Simulation summary

r²SCAN+rVV10 gives non-crystalline AlMgHfSiON (28.2 at.% Al, 12.1 at.% Mg, 2.2 at.% Hf, 2.2 at.% Si, 39.2 at.% O and 16 at.% N) (remark: a learned potential made the glass) a material density of 3.425 g cm⁻³, a tensile modulus of 160.467 GPa, an avg. CN of cations of 4.355, an average bond length d_avg of 1.907 Å and a formation energy per atom of -2.573 eV atom⁻¹.
DFT (r2SCAN) gives Mg7VO8 (Fm-3m) a D_calc of 3.85 g cm⁻³, a formation energy with respect to competing phases of 16 meV per atom and a cohesive energy Ec of 5.33 eV atom⁻¹.
DFT (r2SCAN) gives L12 Co3Pd a D_calc of 9.79 g cm⁻³.
DFT (r2SCAN) predicts that Co2MoTe6 (P-31m) has a D_calc of 7.87 g cm⁻³, a cohesive energy Ec of 3.31 eV atom⁻¹ and a total density of states (TDOS) at EF of 0.221 per eV per atom.
DFT (r2SCAN) predicts that Pd5IrAg2 (P2/m) has a D_calc of 12.77 g cm⁻³, a mean nearest-neighbour distance of 2.744 Å, a lattice parameter a of 4.812 Å, a cell parameter along the b axis of 2.781 Å, a c of 9.272 Å and a lattice parameter β (conventional cell) of 99.94 °.
r²SCAN+rVV10 gives AgAsSe (Pnma) a D_calc of 5.78 g cm⁻³, a formation energy with respect to competing phases of 48 meV per atom, a cohesive energy Ec of 3.04 eV atom⁻¹ and a total density of states (TDOS) at EF of 0.08 per eV per atom.
r²SCAN+D3(BJ) predicts that C6H5BrN2 (P-1) has a D_calc of 1.808 g cm⁻³, a mean nearest-neighbour distance of 1.183 Å, a lattice parameter a of 6.463 Å, a cell parameter along the b axis of 7.564 Å, a c of 8.211 Å and a mean first-shell distance at the Br site of 2.081 Å.
DFT (r2SCAN) predicts that AgO2 (P42/mnm) has a D_calc of 6.70 g cm⁻³, a formation energy with respect to competing phases of 384 meV per atom, a cohesive energy Ec of 2.58 eV atom⁻¹ and a total density of states (TDOS) at EF of 0.35 per eV per atom.
r²SCAN+rVV10 predicts that Tl3PbZrTe4I (P41) has a D_calc of 7.39 g cm⁻³, a formation energy with respect to competing phases of 38 meV per atom and a cohesive energy Ec of 3.40 eV atom⁻¹.
DFT (r2SCAN) predicts that InTa3N6 (R3) has a D_calc of 10.32 g cm⁻³, a formation energy with respect to competing phases of 106 meV per atom and a cohesive energy Ec of 6.43 eV atom⁻¹.
r²SCAN+rVV10 gives CsLiSn2 (P63/mmc) a D_calc of 4.21 g cm⁻³, a formation energy with respect to competing phases of 34 meV per atom and a cohesive energy Ec of 2.71 eV atom⁻¹.
DFT (PBEsol) gives Ag2MgI4 (Cmmm) a D_calc of 5.801 g cm⁻³, a mean nearest-neighbour distance of 2.940 Å, a lattice parameter a of 8.547 Å, a cell parameter along the b axis of 11.96 Å, a c of 4.189 Å and a ⟨dNN⟩ (Ag site, 6-fold coordination) of 2.992 Å.